Calculated properties

We ran DFT-HSE06 on Ga$_{\mathrm{Al}}$ (next to 11 Al, 2 Cu, 1 Ir and 1 Ru) in orthorhombic RuIrCu$_2$Al$_8$ [C222, #21] (sublattice concentration 1/24) and found that its substitution energy is 0.27 eV.
When orthorhombic ZrSnSe$_4$ [Cmc2$_1$, #36] is calculated with r2SCAN+rVV10, the electron mass within layers is 0.52 m_e, the electron density of states mass is 1.2 m_e, the effective density of conduction states at 300 K is 3.2e+19 per cm³, the distance to the next conduction band is 0.00 eV, the hole mass is 0.49 m_e and the hole mass within layers is 0.39 m_e.
We ran r2SCAN+U on orthorhombic FrNiTiOF$_5$ [Imma, #74] and found that its electron density of states mass is 6.8 m_e, its effective density of conduction states at 300 K is 4.5e+20 per cm³, its distance to the next conduction band of its spin is 0.00 eV, its hole mass is 5.1 m_e, its hole density of states mass is 7.0 m_e and its effective density of valence states at 300 K is 4.6e+20 per cm³.
We ran DFT-r2SCAN on cubic TiFe$_2$Rh [F-43m, #216] and found that its interband ε2 (0.5 eV) is 51, its interband ε2 (0.75 eV) is 43, its interband ε2 (1 eV) is 64, its interband ε2 (1.25 eV) is 44, its interband ε2 (1.5 eV) is 32 and its interband ε2 (2 eV) is 28.
When monoclinic Sn$_2$SiGeO$_8$ [C2, #5] is calculated with rSCAN (remark: doubtful: it includes the strain energy of another functional's geometry), the formation energy is -1.90 eV per atom.
We ran DFT-PBEsol on orthorhombic Rh$_2$Ni$_3$ [Immm, #71] (under biaxial strain of +1.5% in the (001) plane) and found that its volume is 11.9 Å³ per atom.
We ran DFT-r2SCAN on monoclinic SrCuZnF$_6$ [C2, #5] and found that its distance to the next valence band of its spin is 0.00 eV and its distance to the valence top of the other spin is 0.74 eV.
When tetragonal MgInRhO$_4$ [P4$_1$22, #91] (calculated at 300 K) is calculated with DFT-r2SCAN, the cubic forces at classical thermal displacements percent of harmonic is 16, the four phonon percent of heat carrying phonons scattering is 3 and the tunnelling percent of conductivity is 1.
We ran a learned potential on melt-quenched amorphous Ge$_{24}$Sb$_{24}$Te$_{52}$ and found that its density is 5.798 g/cm³, its number density is 30.898 atoms/nm³ and its mean coordination is 3.180.
We ran r2SCAN+rVV10 on a (112) slab of tetragonal BaAg$_2$BiP [P4/nmm, #129] (P-terminated, with Ag beneath) and found that its surface energy is 0.68 J/m².
When a (110) slab of orthorhombic ordered Ta$_{0.75}$Nb$_{0.25}$C [Cmmm, #65] (terminated by half a layer of TaNb, with 2 C beneath) is calculated with DFT-r2SCAN, the outer atoms move out from slab middle (Ta) is -0.30 Å and the outer atoms move out from slab middle (Nb) is -0.29 Å.
When monoclinic LaIn$_2$BiTe$_4$ [P2/m, #10] is calculated with DFT-PBEsol, the volume is 33.9 Å³ per atom.
When orthorhombic ordered Ba$_{1.5}$Ca$_{1.5}$Ag$_2$ [Amm2, #38] is calculated with DFT-r2SCAN (remark: metallic, and in good metals electrons carry most of the heat), the bulk over shear modulus is 2.46, the longitudinal sound speed is 2.86 km/s, the transverse sound speed is 1.47 km/s, the mean sound speed is 1.64 km/s, the Debye temperature is 150 K and the minimum lattice thermal conductivity is 0.30 W/(m K).
We ran DFT-r2SCAN on YCo2Ga3 [P6/mmm] and found that its largest atomic moment is 0.92 μB, its magnetisation is 0.00 T, its size of the spin polarisation at Fermi level is 0.00 % and its lead of parallel spins over the best other order is -14 meV per magnetic atom.
We ran r2SCAN+rVV10 on monoclinic Rb$_2$CeNpS$_4$ [P2/m, #10] and found that its electron density of states mass is 0.99 m_e, its effective density of conduction states at 300 K is 2.5e+19 per cm³, its distance to the next conduction band of its spin is 0.02 eV, its hole density of states mass is 25 m_e, its effective density of valence states at 300 K is 3.1e+21 per cm³ and its distance to the next valence band of its spin is 0.41 eV.
When rhombohedral V$_4$Cr [R-3m, #166] (under uniaxial strain of -3% in the [0001] direction) is calculated with DFT-r2SCAN, the lattice constant a is 4.215 Å, the lattice constant c is 12.45 Å, the density is 6.652 g/cm³, the mean distance to the nearest neighbour is 2.461 Å, the shortest distance from V to its first shell of neighbours is 2.418 Å and the longest distance from V to its first shell of neighbours is 2.926 Å.